DFT results

r²SCAN run on tetragonal Mn2Pd4InSb [P4/mmm] finished: total magnetic moment = 8.84 μB per formula unit
r2SCAN+rVV10 run on ScAsS [Pnma] finished: total magnetic moment = 0.00 μB per formula unit
PBE+U run on trigonal FeAl2F9 [P-3m1] finished: total magnetic moment = 0.00 μB per formula unit
HSE06 run on rhombohedral KMoBr6 [R-3m] (remark: doubtful: it relaxed to a cell whose proportions differ from the given one's by over 8%; another spin order may be lower) finished: total magnetic moment = 1.00 μB per formula unit
HSE06 run on hexagonal Gd3Ag3SiGe2 [P-6] (remark: another spin order may be lower) finished: total magnetic moment = 21.16 μB per formula unit
r²SCAN run on cubic Ta2ReAl [Fm-3m] finished: total magnetic moment = 0.00 μB per formula unit
r²SCAN run on orthorhombic PtSnO4 [Pmn2_1] finished: total magnetic moment = 0.00 μB per formula unit
r²SCAN run on Mn6Be7 [R-3m] finished: total magnetic moment = 0.00 μB per formula unit
r²SCAN run on orthorhombic CuF2 [Pbca] finished: total magnetic moment = 0.00 μB per formula unit
r2SCAN+rVV10 run on cubic CrSBr [F-43m] finished: total magnetic moment = 3.0 μB per formula unit
r²SCAN run on cubic RbB6 [Pm-3m] finished: total magnetic moment = 0.00 μB per formula unit
r²SCAN run on orthorhombic Hf7Co2As2 [Imm2] finished: total magnetic moment = 0.00 μB per formula unit